First-principles data

monoclinic Ag$_2$Ga$_2$TeS$_3$ (C2), small electron polaron; r2SCAN meta-GGA (remark: no self-trapped carrier was found); energy gain of the trapped state over the delocalized state: 0.00 eV
tetragonal MgSnP$_2$ (I$\bar{4}$2d), small electron polaron; r2SCAN meta-GGA (remark: no self-trapped carrier was found); energy gain of the trapped state over the delocalized state: 0.00 eV
monoclinic GaAl$_2$N$_3$ (Cm), small electron polaron; r2SCAN meta-GGA (remark: no self-trapped carrier was found); energy gain of the trapped state over the delocalized state: 0.00 eV
NbO(AsO4) (P4/n), self-trapped electron; r2SCAN meta-GGA; energy gain of the trapped state over the delocalized state: 0.21 eV; level position below the CBM: 0.76 eV; structural distortion energy ΔE$_{dist}$: 0.55 eV
monoclinic InAlTe$_3$ (Cc), small electron polaron; r2SCAN+rVV10 (remark: no self-trapped carrier was found); energy gain of the trapped state over the delocalized state: 0.00 eV
orthorhombic BeSeO$_3$·H$_2$O (P2$_1$2$_1$2$_1$), small hole polaron; r2SCAN meta-GGA; energy gain of the trapped state over the delocalized state: 0.72 eV; energy level above the valence band maximum: 1.86 eV; structural distortion energy ΔE$_{dist}$: 1.14 eV; hopping energy barrier E$_{hop}$: 0.22 eV
tetragonal Ca$_4$AsPO (I4mm), small hole polaron; r2SCAN meta-GGA (remark: no self-trapped carrier was found); energy gain of the trapped state over the delocalized state: 0.00 eV
double perovskite Sr$_2$ZnMoO$_6$ (I4/m), small electron polaron; r2SCAN meta-GGA; energy gain of the trapped state over the delocalized state: 0.37 eV; level position below the CBM: 1.21 eV; structural distortion energy ΔE$_{dist}$: 0.84 eV
tetragonal Li$_5$La$_5$Si$_4$N$_{12}$ (P$\bar{4}$b2), small electron polaron; r2SCAN meta-GGA (remark: no self-trapped carrier was found); energy gain of the trapped state over the delocalized state: 0.00 eV
sulvanite Cu$_3$NbS$_4$, small electron polaron; r2SCAN meta-GGA (remark: no self-trapped carrier was found); energy gain of the trapped state over the delocalized state: 0.00 eV
rhombohedral LaSb$_5$O$_{12}$ (R$\bar{3}$m), small electron polaron; r2SCAN meta-GGA; energy gain of the trapped state over the delocalized state: 0.45 eV; level position below the CBM: 1.56 eV; structural distortion energy ΔE$_{dist}$: 1.11 eV; hopping energy barrier E$_{hop}$: 0.18 eV
monoclinic SrCF (C2/m), small hole polaron; r2SCAN meta-GGA; energy gain of the trapped state over the delocalized state: 0.85 eV; energy level above the valence band maximum: 1.83 eV; structural distortion energy ΔE$_{dist}$: 0.98 eV